With PBEsol+DMFT, we obtain for CoRh$_{3}$ [Pm$\bar{3}$m, no. 221] (ε_[110] = -1.5%, uniaxial) an electronic specific heat coefficient of 25.188 mJ/(mol K²). With DFT (r2SCAN), we obtain for B$_{3}$C$_{4}$Y$_{4}$ [P$\bar{1}$, no. 2] an energy above the convex hull of 0.0 meV atom⁻¹, a crystal binding energy relative to isolated atoms of 6.56 eV atom⁻¹, a total DOS at the Fermi energy of 0.17 per eV per atom, an unrenormalised electronic heat capacity coefficient of 4.4 mJ/(mol K²) and a calculated density of 4.73 g/cm^3. With PBEsol+DMFT, we obtain for CdCu$_{3}$Rh$_{2}$ [Cmmm, no. 65] an electronic specific heat coefficient of 21.486 mJ/(mol K²). With DFT (r2SCAN), we obtain for In$_{8}$La$_{3}$Mg$_{3}$ [Immm, no. 71] an energy above the convex hull of 5 meV atom⁻¹, a crystal binding energy relative to isolated atoms of 3.09 eV atom⁻¹, a total DOS at the Fermi energy of 0.37 per eV per atom, an unrenormalised electronic heat capacity coefficient of 12.0 mJ/(mol K²) and a calculated density of 6.35 g/cm^3. Calculations on AuBaFSe [Cmme, no. 67] with DFT (r2SCAN) yield a vib. entropy (50 K) of 33.6 J/(mol K), a vib. entropy (100 K) of 74.4 J/(mol K), a vib. entropy (200 K) of 132.0 J/(mol K), a vib. entropy (298 K) of 169.6 J/(mol K), a vib. entropy (600 K) of 237.6 J/(mol K) and a vib. entropy (1000 K) of 288.4 J/(mol K). Calculations on AlMg$_{4}$Sr$_{2}$Zn$_{3}$ [P$\bar{4}$m2, no. 115] with DFT (r2SCAN) yield an energy above the convex hull of 93 meV atom⁻¹, a crystal binding energy relative to isolated atoms of 1.94 eV atom⁻¹, a total DOS at the Fermi energy of 0.56 per eV per atom, an unrenormalised electronic heat capacity coefficient of 13.3 mJ/(mol K²) and a calculated density of 3.35 g/cm^3. Calculations on IrRh [P$\bar{6}$m2, no. 187] with PBEsol+DMFT yield an electronic specific heat coefficient of 7.348 mJ/(mol K²). Calculations on La$_{5}$S$_{2}$Te$_{5}$ [C2/m, no. 12] with r2SCAN+rVV10 yield an energy above the convex hull of 41 meV atom⁻¹, a crystal binding energy relative to isolated atoms of 5.35 eV atom⁻¹, a total DOS at the Fermi energy of 0.18 per eV per atom, an unrenormalised electronic heat capacity coefficient of 5.2 mJ/(mol K²), a calculated density of 5.82 g/cm^3 and a formation energy with SOC of -2.031 eV atom⁻¹. With DFT (r2SCAN), we obtain for K$_{3}$MoO$_{7}$P [C2/m, no. 12] a vib. entropy (50 K) of 30 J/(mol K), a vib. entropy (100 K) of 92 J/(mol K), a vib. entropy (200 K) of 202 J/(mol K), a vib. entropy (298 K) of 283 J/(mol K), a vib. entropy (600 K) of 458 J/(mol K) and a vib. entropy (1000 K) of 601 J/(mol K). Calculations on Hf$_{5}$Ru$_{4}$V [P4/mmm, no. 123] with DFT (r2SCAN) yield an energy above the convex hull of 0.0 meV atom⁻¹, a crystal binding energy relative to isolated atoms of 6.87 eV atom⁻¹, a total DOS at the Fermi energy of 0.20 per eV per atom, an unrenormalised electronic heat capacity coefficient of 4.8 mJ/(mol K²), a calculated density of 13 g/cm^3 and a formation energy with SOC of -0.718 eV atom⁻¹. Calculations on FeLa$_{6}$Tl$_{2}$ [C2/m, no. 12] with PBEsol+DMFT at 600 K with a fixed double counting yield a magnetic-ion contribution to the states at the poorer edge of the DMFT gap (0 if there is no gap or a wide band sets it) of 0.00 % and an electronic heat capacity coefficient by DMFT of 15.84 mJ/(mol K²). Calculations on Si$_{6}$VW$_{2}$ [C222, no. 21] with PBEsol+DMFT yield an electronic specific heat coefficient of 6.120 mJ/(mol K²). With r2SCAN+rVV10, we obtain for amorphous Ge–Te–Se (47 at.% Ge, 23 at.% Te and 30 at.% Se) (remark: a learned potential made the glass) a vibrational entropy at 300 K of 5.11 k_B per atom and a vibrational zero-point energy of 23.9 meV atom⁻¹. Calculations on Ga$_{2}$Pb$_{13}$Y$_{5}$ [Pm, no. 6] (element: Y) with a learned potential, harmonic, on a structure that the potential relaxed and DFT didn't yield an upper-to-lower edge frequency ratio of the lowest phonon band gap (machine-learning potential, 1 if no gap) of 1, an E$_{ZP}$ (ML potential) of 14.2 meV atom⁻¹, a harmonic lattice entropy at 298 K from ML force field phonons of 1048 J/(mol K), an Y phonon band center (MLIP) of 92 1/cm and a one-dimensional root-mean-square displacement of yttrium at 298 K (MLIP) of 0.148 Å. Calculations on ordered Ba$_{0.5}$Ca$_{0.5}$Se [R$\bar{3}$m, no. 166] with PET-OMAD-S (machine-learned potential) yield a lowest optical phonon frequency at Γ (imaginary shown as negative) of 94.99 1/cm, an orientation-averaged linear thermal expansion coefficient α$_{L}$(300 K) of 15.42 10⁻⁶/K, a basal-plane linear expansion coefficient α$_{⊥}$ at 300 K of 15.68 10⁻⁶/K, a linear thermal expansivity along c at 300 K of 14.91 10⁻⁶/K, a mean Gruneisen parameter ⟨γ⟩ (300 K) of 1.492 and a C$_{p}$(300 K) of 49.42 J/(mol K). With PBEsol+DMFT, we obtain for As$_{2}$PPd$_{6}$Sn$_{3}$Sr$_{3}$ [Fmm2, no. 42] an electronic specific heat coefficient of 10.90 mJ/(mol K²). With r2SCAN+U, we obtain for Na5MnO4 [Pmn21] a vib. entropy (50 K) of 13 J/(mol K), a vib. entropy (100 K) of 58 J/(mol K), a vib. entropy (200 K) of 157 J/(mol K), a vib. entropy (298 K) of 236 J/(mol K), a vib. entropy (600 K) of 395 J/(mol K) and a vib. entropy (1000 K) of 519 J/(mol K). With DFT (r2SCAN), we obtain for MnFe3Co4 [P4/mmm] an energy above the convex hull of 0.0 meV atom⁻¹, a crystal binding energy relative to isolated atoms of 4.75 eV atom⁻¹, a total DOS at the Fermi energy of 0.17 per eV per atom, an unrenormalised electronic heat capacity coefficient of 3.20 mJ/(mol K²) and a calculated density of 8.27 g/cm^3. Calculations on the (101) face of Fe$_{2}$RuZr$_{3}$ [P4/mmm, no. 123] (6.0 Å thick layer) with PBEsol+DMFT yield an electronic specific heat coefficient of 34.944 mJ/(mol K²). Calculations on K$_{2}$Mo$_{2}$O$_{7}$ [P$\bar{1}$, no. 2] with DFT (r2SCAN) yield a C$_{V}$,m at 50 K of 56 J/(mol K), a C$_{V}$,m at 100 K of 114 J/(mol K), a C$_{V}$,m at 200 K of 178 J/(mol K), a C$_{V}$,m at 298 K of 210 J/(mol K), a C$_{V}$,m at 600 K of 252 J/(mol K) and a C$_{V}$,m at 1000 K of 265 J/(mol K). With DFT (r2SCAN), we obtain for HfZr2NiPd3As4 [Pm] an energy above the convex hull of 18 meV atom⁻¹, a crystal binding energy relative to isolated atoms of 5.08 eV atom⁻¹, a total DOS at the Fermi energy of 0.10 per eV per atom, an unrenormalised electronic heat capacity coefficient of 2.6 mJ/(mol K²), a calculated density of 8.86 g/cm^3 and a formation energy with SOC of -0.878 eV atom⁻¹. With r2SCAN+U, we obtain for orthorhombic perovskite CoO$_{3}$Tb a vib. entropy (50 K) of 5.0 J/(mol K), a vib. entropy (100 K) of 19.5 J/(mol K), a vib. entropy (200 K) of 55.0 J/(mol K), a vib. entropy (298 K) of 88.5 J/(mol K), a vib. entropy (600 K) of 162.5 J/(mol K) and a vib. entropy (1000 K) of 223.0 J/(mol K). Calculations on SnSiO4 [Cmmm] with DFT (r2SCAN) yield a lowest optical phonon frequency at Γ (imaginary shown as negative) of 149.3 1/cm, an orientation-averaged linear thermal expansion coefficient α$_{L}$(300 K) of 4.079 10⁻⁶/K, a mean Gruneisen parameter ⟨γ⟩ (300 K) of 1.127, a C$_{p}$(300 K) of 100.20 J/(mol K) and a standard entropy at 298.15 K of 80.88 J/(mol K). Calculations on As$_{2}$Te$_{2}$TiZr [Imm2, no. 44] with PBEsol+DMFT yield an electronic specific heat coefficient of 1.716 mJ/(mol K²). Calculations on LaCu4Al [Cmmm] with DFT (r2SCAN) yield an energy above the convex hull of 0.0 meV atom⁻¹, a crystal binding energy relative to isolated atoms of 4.13 eV atom⁻¹, a total DOS at the Fermi energy of 0.48 per eV per atom, an unrenormalised electronic heat capacity coefficient of 6.78 mJ/(mol K²) and a calculated density of 7.17 g/cm^3. Calculations on AgZnFeF6 [P-31c] with r2SCAN+U yield a vib. entropy (50 K) of 30.6 J/(mol K), a vib. entropy (100 K) of 83.7 J/(mol K), a vib. entropy (200 K) of 179.1 J/(mol K), a vib. entropy (298 K) of 252.0 J/(mol K), a vib. entropy (600 K) of 396.9 J/(mol K) and a vib. entropy (1000 K) of 508.5 J/(mol K). Calculations on CaO$_{4}$Sc$_{2}$ [Pnma, no. 62] with first-order quasi-harmonic phonons in HSE06 (with r2SCAN's k-mesh correction) yield a Reuss bulk modulus B$_{R}$ at 300 K (HSE06) of 149.7 GPa, a mean linear thermal expansion coefficient from 300 to 1000 K calculated with HSE06 of 11.75 10⁻⁶/K, a HSE06 direction-averaged linear CTE at 300 K of 10.3 10⁻⁶/K, a Grüneisen γ (300 K, HSE06) of 1.70, a C$_{p}$(300 K) from HSE06 of 139.3 J/(mol K) and a HSE06-calculated thermal pressure slope α$_{V}$·K$_{T}$ at 300 K of 4.69 MPa/K. With PET-MAD, harmonic, on a structure that the potential relaxed and DFT didn't, we obtain for Hf$_{3}$MoN$_{6}$ [Ibca, no. 73] an upper-to-lower edge frequency ratio of the lowest phonon band gap (machine-learning potential, 1 if no gap) of 1.03, an E$_{ZP}$ (ML potential) of 71.1 meV atom⁻¹ and a harmonic lattice entropy at 298 K from ML force field phonons of 191 J/(mol K). Calculations on Al$_{2}$CRhTa$_{3}$ [Fd$\bar{3}$m, no. 227] with DFT (r2SCAN) yield an energy above the convex hull of 0.0 meV atom⁻¹, a crystal binding energy relative to isolated atoms of 7.08 eV atom⁻¹, a total DOS at the Fermi energy of 0.31 per eV per atom, an unrenormalised electronic heat capacity coefficient of 5.18 mJ/(mol K²), a calculated density of 11.85 g/cm^3 and a formation energy with SOC of -0.787 eV atom⁻¹. With r2SCAN+rVV10, we obtain for amorphous Ge–Sb–Se–S (44 at.% Ge, 21 at.% Sb, 12 at.% Se and 23 at.% S) (remark: a learned potential made the glass) a vibrational entropy at 300 K of 4.51 k_B per atom and a vibrational zero-point energy of 30.0 meV atom⁻¹. With DFT (r2SCAN), we obtain for Pd$_{4}$Si$_{4}$Ti$_{3}$ [Immm, no. 71] an energy above the convex hull of 74 meV atom⁻¹, a crystal binding energy relative to isolated atoms of 5.20 eV atom⁻¹, a total DOS at the Fermi energy of 0.29 per eV per atom, an unrenormalised electronic heat capacity coefficient of 7.5 mJ/(mol K²) and a calculated density of 6.86 g/cm^3. Calculations on ScPtBi [F-43m] with DFT-PBEsol yield a lowest optical phonon frequency at Γ (imaginary shown as negative) of 136.0 1/cm, an orientation-averaged linear thermal expansion coefficient α$_{L}$(300 K) of 9.397 10⁻⁶/K, a mean Gruneisen parameter ⟨γ⟩ (300 K) of 1.756, a C$_{p}$(300 K) of 72.75 J/(mol K) and a standard entropy at 298.15 K of 114.78 J/(mol K).